DFT results

compound; symmetry; functional; result
Ca3IrGa3; #12; r2SCAN; states at Fermi level with spin-orbit coupling 0.63 per eV per atom
SrPt2Ge2; #129; r2SCAN; density 10.5 g/cm³
chalcopyrite copper aluminum ditelluride (110) on cubic rubidium calcium fluoride (110); -; r²SCAN+rVV10; "work of separation 0.83 J/m²; shortest distance across 1.76 Å; interface dipole 1.38 eV"
Y2Ni3Ga4Al; #115; r2SCAN; resistivity times mean free path along worst axis 33.1 ×10⁻¹⁶ Ω m²
InGa5N4; #166; r2SCAN; net moment 0.00 μB per atom
CuSbAs2; #14; r2SCAN; "density 5.74 g/cm³; energy above competing phases 33 meV/atom; cohesive energy 3.02 eV/atom; states at Fermi level 0.07 per eV per atom"
La2CoZnN; #123; r2SCAN; "Curie temperature 343 K; mean field temperature 715 K; Curie Weiss temperature 715 K; magnon bandwidth 532 meV"
Sr2TiO3F2; #129; r2SCAN; "electron Frohlich coupling 4.42; electron polaron binding 264 meV; hole Frohlich coupling 5.72; mean longitudinal polar phonon 58 meV"
CaBi2SnO6; #146; HSE06; "elastic constant C33 81.28 GPa; elastic constant C44 28.09 GPa; Poisson's ratio (Hill average) 0.290; longitudinal speed of sound in a polycrystal 3.648 km/s; transverse speed of sound in a polycrystal 1.985 km/s; elastic Debye temperature 267.1 K"
Tl2GaCrF6; Pmmn; r²SCAN+U; "field gradient Vzz (Cr) -0.76 ×10²¹ V/m²; field gradient's asymmetry (Cr) 0.58; quadrupole coupling size (Cr) 2.74 MHz; highest NQR line (Cr) 1.45 MHz"
Cs2RbV3F12; #2; HSE06; sizes of the largest moments within atomic spheres (V) 1.51 μB
Co3MnF12; P-1; r²SCAN+U; energy of formation -2.31 eV per atom